Zr2AsN (space group P63/mmc) was studied in r2SCAN, where its reflectivity (450 nm) equals 46 %, its reflectivity (550 nm) equals 48 %, its reflectivity (633 nm) equals 53 % and its reflectivity (650 nm) equals 54 %.

hexalithium uranate (space group R-3m) was studied in r2SCAN, where its highest lattice vibrational frequency equals 764 1/cm, its frequency of the uppermost LO branch as q → 0 equals 737 1/cm, its phonon band centre equals 397 1/cm, its Debye temperature θ_D from the average phonon frequency equals 761 K, its largest phonon band gap equals 13 1/cm and its vibrational energy at 0 K equals 73.8 meV per atom.

Cl on O's site in fergusonite LuNbO4 (space group C2/c) (site 8f at 0.17 0.29 0.66, in the growth that favours it most) was studied in r2SCAN with HSE06 band edges (remark: further charges may be stable), where its formation energy (charge 0, Fermi level at VBM) equals 2.71 eV and its formation energy (charge -1, Fermi level at VBM) equals 6.75 eV.

Hg_{Tl} (site 2 of 2) in thallous oxide (space group R-3m) (1 in 16) was studied in r2SCAN+rVV10, where its cell length a equals 3.528 angstrom, its c-axis length equals 36.83 angstrom, its average bond length at the dopant site (3 nearest neighbors) equals 2.880 angstrom and its relative variation of the volume per atom equals -2.231 %.

intermetallic Zr4Au4AlGa3 (space group P-43m) (+3% uniaxial strain along [001]) was studied in HSE06, where its calculated E_g (direct) equals 0.816 eV, its median optical transition energy equals 3.069 eV, its E_strain equals 6.365 meV per atom and its axial stress under uniaxial loading (tensile positive) equals 3.295 GPa.

K3Sm2HoTe6 (space group C2/m) was studied in HSE06 (remark: 4f levels left out), where its calculated band-gap energy equals 1.88 eV.

Within r2SCAN+SOC, Sn2Sb2Te5 (space group P-3m1) (remark: The undoped crystal's own electrons and holes change the coefficient by 10 μV/K or more up to 10¹⁹ per cm³ at 300 K, up to 10²⁰ at 600 K and up to 10²⁰ at 900 K, and the second set's often at heavier doping and lower temperature too. Those values hang on the overlap, and on giving electrons and holes the same relaxation time. r2SCAN can close a real gap) is found to have a thermopower of the undoped material at 300 K assuming DOS-proportional scattering of 65 uV/K, a thermopower of the undoped material at 600 K assuming DOS-proportional scattering of 54 uV/K and a thermopower of the undoped material at 900 K assuming DOS-proportional scattering of 46 uV/K.

Within r2SCAN+U+rVV10, the copper platinum fluoride Cu2PtF6 (space group C2/c) is found to have an average Bader volume of Cu of 10.2 Å^3, an average Bader volume of Pt of 15.7 Å^3 and an average Bader volume of F of 12.4 Å^3.

Within r2SCAN, cubic Laves phase TaCr2 is found to have an intraband plasma frequency of 4.16 eV, a root-mean-square Fermi velocity of 3.24 ×10⁵ m/s and a ρλ of 10.2 ×10⁻¹⁶ Ω m².

the cesium niobium fluoride Cs2NbF7 (space group C2/c) was studied in r2SCAN, where its atomic volume equals 18.7 Å3/atom.

Within r2SCAN+rVV10, the barium platinum bismuth antimonide BaPtBiSb (space group Cmcm) is found to have a reflectivity (450 nm) of 46 %, a reflectivity (550 nm) of 49 %, a reflectivity (633 nm) of 47 % and a reflectivity (650 nm) of 47 %.

Rb2CrBr2Cl2 (space group Cmce) was studied in r2SCAN+U+rVV10, where its VB effective density of states at 300 K equals 2.3e+20 cm^-3, its energy separation to the next valence band of the same spin equals 0.08 eV and its absolute energy difference between the majority- and minority-spin VBMs equals 2.09 eV.

intermetallic MnAu2Ag6 (space group P-1) (-1% uniaxial strain along [100]) was studied in WC, where its magnetic moment equals 0.47 μ_B/atom.

Within r2SCAN, Zr2PbC MAX phase is found to have a real part ε_1 of the complex permittivity for 633 nm light of 5.3 and an imaginary permittivity ε″ at 633 nm of 17.

Within r2SCAN+rVV10 shifted to the HSE06 gap, C2H2N10Rb2 (space group P21/c) is found to have a n_c(589 nm) of 1.63, a refractive index n at 589 nm for polarisation normal to (100) of 1.75 and a refractive index for 589 nm light polarised parallel to the b-axis of 1.80.

Within r2SCAN, Nb3W4Mo (space group P4/mmm) is found to have a distance between the nearest tungsten and molybdenum atoms of 2.75 angstrom and a distance between the nearest niobium and tungsten atoms of 2.78 angstrom.